First-principles data

## Fe$_{2}$NaO$_{4}$ in P$\bar{1}$, #2
r2SCAN+U+rVV10 results
computed least direct gap: 1.13 eV

## SnKP in R3m, #160
hybrid DFT (HSE06) results
computed least direct gap: 1.57 eV

## SnTaCs$_{3}$As$_{4}$ in Cmc2$_{1}$, #36
hybrid DFT (HSE06) results
computed least direct gap: 1.33 eV

## Rb2SeI2Cl4 in I4/m
r2SCAN+rVV10 results
computed least direct gap: 1.91 eV

## Al$_{2}$Be$_{2}$O$_{5}$ in C2/m, #12
hybrid DFT (HSE06) results
computed least direct gap: 8.03 eV
density: 3.38 g/cm³
energy above competing phases: 258 meV/atom

## CsLi(N3)2 in I-42d
hybrid DFT (HSE06) results
computed least direct gap: 5.84 eV

## β-ZrNI
r2SCAN+rVV10 results
computed least direct gap: 2.16 eV

## NiKO$_{2}$ in P4$_{1}$2$_{1}$2, #92
DFT (r2SCAN) results
computed least direct gap: 1.16 eV

## TlGeBrCl$_{2}$ in Cm, #8
hybrid DFT (HSE06) results
computed least direct gap: 1.56 eV
computed band gap with spin-orbit coupling: 1.53 eV

## ZnO$_{2}$H$_{2}$ in R$\bar{3}$m, #166
r2SCAN+rVV10 results
computed least direct gap: 3.12 eV

## Li4SrN2 in I41/amd
hybrid DFT (HSE06) results
computed least direct gap: 2.11 eV

## MgS in P6$_{3}$/mmc, #194
hybrid DFT (HSE06) results
computed least direct gap: 4.04 eV

## AlMg$_{2}$KS$_{4}$ in I$\bar{4}$2m, #121
DFT (r2SCAN) results
computed least direct gap: 3.61 eV

## UTlO$_{3}$ in Pm$\bar{3}$m, #221
hybrid DFT (HSE06) results
computed least direct gap: 3.64 eV

## NbNS in Pmmn, #59
hybrid DFT (HSE06) results
computed least direct gap: 1.06 eV

## γ-CuBr in F-43m
hybrid DFT (HSE06) results
computed least direct gap: 2.19 eV
measured: band gap 2.94 eV (cubic, 300 K, direct)